{"compound": "bismuth copper oxysulfide (BiCuOS)", "space_group": "No. 129", "method": "r²SCAN", "density-of-states mass of conduction electrons [m₀]": 0.42, "CB effective density of states at 300 K [cm⁻³]": 6.9e+18, "E_CB2 − E_CB1 [eV]": 0.12, "hole mass [m₀]": 1.1, "m*_DOS,h [m₀]": 3.7, "effective density of states in the valence band at 300 K [cm⁻³]": 1.8e+20}
{"compound": "usovite-type Ba₂CaCoV₂F₁₄", "method": "r2SCAN+U", "density-of-states mass of conduction electrons [m₀]": 30, "CB effective density of states at 300 K [cm⁻³]": 4.2e+21, "CB1–CB2 separation within the CBM spin channel [eV]": 0.01, "m*_DOS,h [m₀]": 24, "effective density of states in the valence band at 300 K [cm⁻³]": 2.9e+21, "separation of the two highest valence bands in the VBM spin channel [eV]": 0.00}
{"compound": "EuAlF₅", "space_group": "No. 71", "method": "r²SCAN", "density-of-states mass of conduction electrons [m₀]": 0.35, "CB effective density of states at 300 K [cm⁻³]": 5.2e+18, "CB1–CB2 separation within the CBM spin channel [eV]": 1.11, "energy distance to the bottom of the conduction band of opposite spin [eV]": 0.31, "separation of the two highest valence bands in the VBM spin channel [eV]": 0.00}
{"compound": "BaMnO₂Cl", "space_group": "No. 63", "method": "r2SCAN+U", "density-of-states mass of conduction electrons [m₀]": 6.1, "CB effective density of states at 300 K [cm⁻³]": 3.7e+20, "CB1–CB2 separation within the CBM spin channel [eV]": 0.46, "hole mass [m₀]": 4.6, "m*_DOS,h [m₀]": 7.8, "effective density of states in the valence band at 300 K [cm⁻³]": 5.4e+20}
{"compound": "BaTmAgSe₃", "space_group": "No. 63", "method": "r2SCAN+rVV10", "density-of-states mass of conduction electrons [m₀]": 0.70, "CB effective density of states at 300 K [cm⁻³]": 1.5e+19, "E_CB2 − E_CB1 [eV]": 0.35, "hole mass [m₀]": 0.62, "m*_DOS,h [m₀]": 0.68, "effective density of states in the valence band at 300 K [cm⁻³]": 1.4e+19}
{"compound": "C12H8Cl2N4Pd", "space_group": "P21/c", "method": "r2SCAN+rVV10", "density-of-states mass of conduction electrons [m₀]": 7.0, "CB effective density of states at 300 K [cm⁻³]": 4.7e+20, "E_CB2 − E_CB1 [eV]": 0.00, "hole mass [m₀]": 4.0, "m*_DOS,h [m₀]": 4.7, "effective density of states in the valence band at 300 K [cm⁻³]": 2.5e+20}
{"compound": "LaPaSe₄", "space_group": "No. 123", "method": "r2SCAN+rVV10", "density-of-states mass of conduction electrons [m₀]": 3.1, "CB effective density of states at 300 K [cm⁻³]": 1.4e+20, "E_CB2 − E_CB1 [eV]": 0.16, "hole mass [m₀]": 0.44, "m*_DOS,h [m₀]": 0.53, "effective density of states in the valence band at 300 K [cm⁻³]": 9.6e+18}
{"compound": "C₅H₅Br₂N₃", "space_group": "No. 60", "method": "r2SCAN+rVV10", "density-of-states mass of conduction electrons [m₀]": 4.8, "CB effective density of states at 300 K [cm⁻³]": 2.7e+20, "E_CB2 − E_CB1 [eV]": 0.00, "hole mass [m₀]": 2.9, "m*_DOS,h [m₀]": 6.1, "effective density of states in the valence band at 300 K [cm⁻³]": 3.7e+20}
{"compound": "C₉H₁₄EuN₃O₁₀S₃", "space_group": "No. 2", "method": "r2SCAN+rVV10", "density-of-states mass of conduction electrons [m₀]": 11, "CB effective density of states at 300 K [cm⁻³]": 9.6e+20, "CB1–CB2 separation within the CBM spin channel [eV]": 0.04, "energy distance to the bottom of the conduction band of opposite spin [eV]": 3.35, "hole mass [m₀]": 9.7, "m*_DOS,h [m₀]": 7.4}
{"compound": "KYFeCl6", "space_group": "C2", "method": "r2SCAN+U+rVV10", "density-of-states mass of conduction electrons [m₀]": 3.8, "CB effective density of states at 300 K [cm⁻³]": 1.8e+20, "CB1–CB2 separation within the CBM spin channel [eV]": 0.17, "energy distance to the bottom of the conduction band of opposite spin [eV]": 1.02, "hole mass [m₀]": 23, "m*_DOS,h [m₀]": 7.4}
{"compound": "Li₂Ag₂MgF₆", "space_group": "No. 12", "method": "r²SCAN", "density-of-states mass of conduction electrons [m₀]": 0.72, "CB effective density of states at 300 K [cm⁻³]": 1.5e+19, "hole mass [m₀]": 4.8, "m*_DOS,h [m₀]": 10, "effective density of states in the valence band at 300 K [cm⁻³]": 7.9e+20, "energy separation between the two highest valence bands [eV]": 0.03}
{"compound": "NaAgMgBr₄", "space_group": "No. 74", "method": "r2SCAN+rVV10", "density-of-states mass of conduction electrons [m₀]": 0.29, "CB effective density of states at 300 K [cm⁻³]": 3.9e+18, "E_CB2 − E_CB1 [eV]": 1.06, "hole mass [m₀]": 1.4, "m*_DOS,h [m₀]": 1.9, "effective density of states in the valence band at 300 K [cm⁻³]": 6.7e+19}
{"compound": "La5Si3O13", "space_group": "P63/m", "method": "r²SCAN", "density-of-states mass of conduction electrons [m₀]": 2.0, "CB effective density of states at 300 K [cm⁻³]": 7.1e+19, "CB1–CB2 separation within the CBM spin channel [eV]": 0.02, "hole mass [m₀]": 6.3, "m*_DOS,h [m₀]": 6.6, "effective density of states in the valence band at 300 K [cm⁻³]": 4.3e+20}
{"compound": "CsCrMoF6", "space_group": "C2/c", "method": "r2SCAN+U", "density-of-states mass of conduction electrons [m₀]": 17, "CB effective density of states at 300 K [cm⁻³]": 1.8e+21, "CB1–CB2 separation within the CBM spin channel [eV]": 0.00, "m*_DOS,h [m₀]": 32, "effective density of states in the valence band at 300 K [cm⁻³]": 4.5e+21, "separation of the two highest valence bands in the VBM spin channel [eV]": 0.00}
{"compound": "RnF4", "space_group": "P21/c", "method": "r2SCAN+rVV10", "density-of-states mass of conduction electrons [m₀]": 5.2, "CB effective density of states at 300 K [cm⁻³]": 3e+20, "E_CB2 − E_CB1 [eV]": 0.00, "hole mass [m₀]": 2.4, "m*_DOS,h [m₀]": 5.1, "effective density of states in the valence band at 300 K [cm⁻³]": 2.9e+20}
{"compound": "Mg3H5F", "space_group": "P2/m", "method": "r²SCAN", "density-of-states mass of conduction electrons [m₀]": 0.81, "CB effective density of states at 300 K [cm⁻³]": 1.8e+19, "E_CB2 − E_CB1 [eV]": 0.16, "hole mass [m₀]": 2.2, "m*_DOS,h [m₀]": 5.0, "effective density of states in the valence band at 300 K [cm⁻³]": 2.8e+20}